r2SCAN+U run on iron(II) fluoride in #60 finished: mean Bader charge (Fe) = 1.61 e, mean Bader charge (F) = -0.81 e
r2SCAN meta-GGA run on AgAl₇ in #166 finished: absorption of a small sphere in water (400 to 700 nm) = 3.7 μm²/μm³, absorption of a small sphere in water (700 to 1350 nm) = 0.97 μm²/μm³
r2SCAN meta-GGA run on MgHfO3 in Cmcm finished: mean electron mass = 0.42 m_e
r2SCAN+SOC run on Ba2MgP2 in Cmc21, holes finished: highest power factor over relaxation time (with a coefficient of at least 100 microvolt per K, 300 K) = 4.1 ×10¹⁰ W/(m K² s)
r2SCAN with HSE06 band edges run on scandium molybdate in #60, Oᵢ defect finished: zero phonon line (hole capture at charge -2) = 3.15 eV, relaxation energy (hole capture at charge -2) = 1.49 eV, mean phonon energy (hole capture at charge -2) = 43 meV, lower bound on the Huang Rhys factor (hole capture at charge -2) = 34.5, classical barrier to nonradiative capture (hole capture at charge -2) = 0.46 eV, emission peak if radiative (hole capture at charge -2) = 1.65 eV
r2SCAN meta-GGA run on AlBiCrO₆ in #102 finished: electron density of states mass = 9.0 m_e, effective density of conduction states at 300 K = 6.8e+20 per cm³, distance to the next conduction band of its spin = 0.00 eV, hole mass = 9.5 m_e, hole density of states mass = 15 m_e, effective density of valence states at 300 K = 1.4e+21 per cm³
r2SCAN+SOC run on PbS₃Zr in #62, mobile electrons finished: Seebeck coefficient at 300 K (doping 1e+18 per cm³) = -614 μV/K, Seebeck coefficient at 300 K (doping 1e+19 per cm³) = -417 μV/K, Seebeck coefficient at 300 K (doping 1e+20 per cm³) = -228 μV/K, Seebeck coefficient at 300 K (doping 1e+21 per cm³) = -66 μV/K
HSE06 hybrid DFT run on Ti₃₃.₃₃O₆₆.₆₇ glass, Si_Ti defect (remark: this method missed its lab check; a learned potential made the glass) finished: standard deviation over sites of the vertical level above valence band (charge +1 to 0) = 0.28 eV
HSE06 hybrid DFT run on EuAl2Si2 in P-3m1 finished: computed band gap = 0.00 eV
r2SCAN+D4 run on Ir₂Lu in #227 finished: energy of formation = -0.87 eV/atom
r2SCAN meta-GGA run on RuSi4P4 in P1, (101) surface, ending in half a plane of P over P and Si and, on the other side, ending in half a plane of P over Si finished: mean surface energy = 1.47 J/m², mean tensile surface stress averaged over directions = 2.9 N/m
HSE06+D3(BJ) run on PtSn2Se6 in R-3 finished: computed smallest direct gap = 1.826 eV, hole mass (harmonic mean over directions) = 0.301 m_e
DFT (PBEsol) run on Cd₄S₂SeTe in #121 finished: lowest optical phonon at the zone centre (negative if imaginary) = 43.92 cm⁻¹
MACE-MPA-0 (machine-learned potential) run on BiGaO₄ in #65 finished: lowest optical phonon at the zone centre (negative if imaginary) = 116.2 cm⁻¹
r2SCAN+rVV10 run on AgAuAl2Te4 in I-4 finished: rms displacement along one axis at 298 K (Ag) = 0.175 Å, rms displacement along one axis at 298 K (Au) = 0.205 Å, rms displacement along one axis at 298 K (Al) = 0.120 Å, rms displacement along one axis at 298 K (Te) = 0.127 Å
r2SCAN+rVV10 run on 79SnO₂-21ZnO glass (mol%) (remark: a learned potential made the glass; this method failed its lab check; its conductivities tend to be low) finished: Allen-Feldman thermal conductivity (600 K) = 0.908 W/(m K)
r2SCAN+U run on BaCrO₄Rb in #62 finished: electron mass (along b) = 3.1 m_e, electron mass (along a) = 4.9 m_e, electron mass (along c) = 13 m_e
rVV10 run on Hf₂S₅Se₃Sn₂ in #8 finished: shear modulus (Hill average) = 19.17 GPa, Young's modulus (Hill average) = 48.71 GPa, highest zone-centre vibration of the computed cell = 306.2 cm⁻¹, energy of mixing from HfSnS4 and HfSnSe4 in the P3m1 structure = -6.829 meV/atom, Poisson's ratio (Hill average) = 0.271
HSE06 hybrid DFT run on AlMoN₂Ti₂ in #44, at 4 GPa finished: computed band gap = 0.00 eV
r2SCAN with HSE06 band edges run on Mg₃N₄W in #31, Li_Mg defect, Wyck. 2a, frac. coords. 0 0.16 0 (remark: further charges may be stable) finished: zero phonon line (electron capture at charge 0) = 3.93 eV, relaxation energy (electron capture at charge 0) = 0.52 eV, mean phonon energy (electron capture at charge 0) = 65 meV, lower bound on the Huang Rhys factor (electron capture at charge 0) = 8.1, classical barrier to nonradiative capture (electron capture at charge 0) = 5.54 eV, emission peak if radiative (electron capture at charge 0) = 3.41 eV
r2SCAN+rVV10 with HSE06 band edges run on cubic TiC (100) on top of cubic AlP (110) (remark: this method failed a lab check: a barrier's change between two metals on one substrate) finished: electron barrier = 0.156 eV, hole barrier = 2.11 eV
BEEF-vdW run on N₃TaTiV in #174 finished: energy of formation = -1.09 eV/atom
r2SCAN meta-GGA run on CdO₆RhTe in #163 finished: magnetisation = 0.10 T
DFT (PBEsol) run on PbHg3Te4 in Amm2, Amm2 order finished: density of states within about 0.4 eV of the Fermi level = 0.237 states/eV per atom
r2SCAN with HSE06 band edges run on AgO₂Pt in #10, Hᵢ defect, chemical potentials set by the host's decomposition products (remark: further charges may be stable) finished: formation energy with Fermi level at valence band top (charge +1) = 0.34 eV, formation energy with Fermi level at valence band top (charge -1) = 3.45 eV
r2SCAN meta-GGA run on HgCrTeO6 in C2/c finished: volume = 13.0 Å³/atom
GAM run on Sn3GeTe4 in Pmmm finished: volume = 34.8 Å³/atom
r2SCAN meta-GGA run on TlAgTe2 in P4/nmm, (201) surface finished: surface energy = 0.28 J/m2
r2SCAN+rVV10 with HSE06 band edges run on lithium borohydride monoammoniate in #62, V_H defect, direct coordinates 0.26 0.25 0.95, Wyckoff symbol 4c finished: transition level above valence band (+1/0) = 4.48 eV, transition level below conduction band (+1/0) = 2.90 eV, transition level above valence band (0/-1) = 5.80 eV, transition level below conduction band (0/-1) = 1.58 eV
r2SCAN meta-GGA run on BaNd2Ti3O10 in Cmcm finished: bulk modulus = 144 GPa
r2SCAN meta-GGA run on Ti6SiAs2 in P-62m finished: energy of formation = -0.90 eV/atom
r2SCAN meta-GGA run on BaCa₄Mg₅ in #123 finished: interband ε2 (3 eV) = 5.0, interband ε2 (5 eV) = 2.0